compound; symmetry; system; functional; remark; result
calcio-olivine (Ca2SiO4); -; CB electrons; HSE06 with spin–orbit coupling; -; "highest power factor normalised by the relaxation time at room temperature 3.0 ×10¹⁰ W/(m K² s); highest power factor normalised by the relaxation time at 600 K 8.4 ×10¹⁰ W/(m K² s); highest power factor normalised by the relaxation time at 900 K 15 ×10¹⁰ W/(m K² s)"
Sc2Se3; C2/m; CB electrons; HSE06 with spin–orbit coupling; -; "highest power factor normalised by the relaxation time at room temperature 11 ×10¹⁰ W/(m K² s); highest power factor normalised by the relaxation time at 600 K 30 ×10¹⁰ W/(m K² s); highest power factor normalised by the relaxation time at 900 K 48 ×10¹⁰ W/(m K² s)"
Bi2O2(SO4); C2/c; CB electrons; HSE06 with spin–orbit coupling; -; maximum S²σ/τ at room temperature for abs(S) ≥ 100 μV/K 4.7 ×10¹⁰ W/(m K² s)
C4H7InO5; Cmcm; CB electrons; r2SCAN with spin–orbit coupling; -; "highest power factor normalised by the relaxation time at room temperature 3.6 ×10¹⁰ W/(m K² s); highest power factor normalised by the relaxation time at 600 K 8.7 ×10¹⁰ W/(m K² s); highest power factor normalised by the relaxation time at 900 K 13 ×10¹⁰ W/(m K² s)"
MoN2; P-6m2; CB electrons; r2SCAN with spin–orbit coupling; The undoped crystal's own electrons and holes change the coefficient by 10 μV/K or more up to 10¹⁸ per cm³ at 900 K, and the second set's often at heavier doping and lower temperature too. Those values hang on the gap, and on giving electrons and holes the same relaxation time. r2SCAN usually makes a gap too narrow. HSE06 gives these bands a gap of 1.17 eV; "highest power factor normalised by the relaxation time at room temperature 24 ×10¹⁰ W/(m K² s); highest power factor normalised by the relaxation time at 600 K 76 ×10¹⁰ W/(m K² s); highest power factor normalised by the relaxation time at 900 K 120 ×10¹⁰ W/(m K² s)"
CuAu-ordered Ga0.5Al0.5As; P-4m2; p-type conduction; r2SCAN with spin–orbit coupling; -; "highest power factor normalised by the relaxation time at room temperature 9.3 ×10¹⁰ W/(m K² s); highest power factor normalised by the relaxation time at 600 K 35 ×10¹⁰ W/(m K² s); highest power factor normalised by the relaxation time at 900 K 69 ×10¹⁰ W/(m K² s)"
rock-salt GeSe; Fm-3m; holes; HSE06 with spin–orbit coupling; -; "maximum S²σ/τ at room temperature for abs(S) ≥ 100 μV/K 3.5 ×10¹⁰ W/(m K² s); maximum S²σ/τ at 600 K for abs(S) ≥ 100 μV/K 14 ×10¹⁰ W/(m K² s)"
SrCaGeS4; P21/m; CB electrons; HSE06 with spin–orbit coupling; -; maximum S²σ/τ at room temperature for abs(S) ≥ 100 μV/K 5.8 ×10¹⁰ W/(m K² s)